Calculated properties

Sb4Bi3Br3 (space group C2/m) / PET-OMAD-S (machine-learned potential) (remark: doubtful: it relaxed to a cell whose proportions differ from the given one's by over 8%) / unit cell volume (Z = 2) 631.0 Å³
Fe2MoMn (space group Immm) / r2SCAN meta-GGA (remark: doubtful) / cell volume (Z = 2) 99.96 Å³
Bi2O2Se (space group I4/mmm) / MS2 / conventional cell volume 182.4 Å³ / number of formula units Z 2
HfNi4Ge2 (space group P4_2/mnm) / DFT (PBE) / cell volume V (Z = 2) 186.8 Å³ / volume per atom 13.34 Å³
VSn2 (space group Fddd) / r2SCAN meta-GGA / volume of the conventional unit cell (Z = 16) 967.3 Å³
Y2W3Si4 (space group P21/c) / r2SCAN meta-GGA / volume of the unit cell (Z = 2) 300.1 Å³
LiNaO2 (space group P4/mmm) / DFT (PBE) / unit cell volume 46.33 Å³ / number of formula units Z 1
YAlB4 (space group Cmmm) / r2SCAN meta-GGA / cell volume V (24 atoms) 244.8 Å³
PtCo3Al4 (space group P4/mmm) / MACE-MPA-0 (machine-learned potential) / unit-cell volume (8 atoms) 98.54 Å³
Mg5PaN5 (space group C2/m) / r2SCAN meta-GGA / unit cell volume 283.8 Å³ / number of atoms in the cell 22
ordered Sn0.5Si0.5O2 (space group Cmmm) / MACE-MPA-0 (machine-learned potential) / cell volume V (12 atoms) 122.6 Å³
Tl2InVF6 (space group Fm-3m) / DFT (PBEsol) / unit-cell volume (Z = 4) 704.1 Å³
ordered Hf2.5Zr0.5CP (space group Amm2) / PET-OMat-S (machine-learned potential) / unit cell volume 322.3 Å³ / number of atoms in the cell 20 / volume per atom 16.11 Å³
Mo2CrNbN4 (space group P-3m1) / DFT (PBEsol) / unit cell volume (Z = 1) 76.48 Å³
kotoite-type Co3(BO3)2 / r²SCAN+U / unit-cell volume 209.7 Å³ / number of atoms in the cell 22
BaNi2Pt6HgSi8 (space group P1) / DFT (PBEsol) / unit cell volume (18 atoms) 307.6 Å³ / volume per atom 17.09 Å³
CrTiF8 (space group P21/c) / r²SCAN+U+rVV10 / conventional cell volume (40 atoms) 478.8 Å³ / volume per atom 11.97 Å³
Ba3Sr2Ti5O15 (space group C2/m) / RPBE / volume of the unit cell 651.0 Å³ / number of formula units Z 2
Cs2NiFe(CN)6 (space group Fm-3m) / r²SCAN+rVV10 / unit cell volume 1052 Å³ / number of atoms in the cell 64
Ba2BiTaO6 (space group P4/mmm) / DFT (PBE) / unit cell volume (10 atoms) 163.6 Å³
KCaGd2Y3O5Cl6 (space group Cm) / r2SCAN meta-GGA / cell volume (36 atoms) 834.1 Å³
Na2LiMg2In3 (space group P-4m2) / r2SCAN meta-GGA / conventional cell volume (Z = 1) 181.7 Å³
Co3ZnC (space group Pm-3m) / r2SCAN meta-GGA / unit-cell volume 51.65 Å³ / number of formula units Z 1
Ag2MgGeS2Te2 (space group Fmm2) / HISS / volume of the unit cell 854.7 Å³ / number of atoms in the cell 32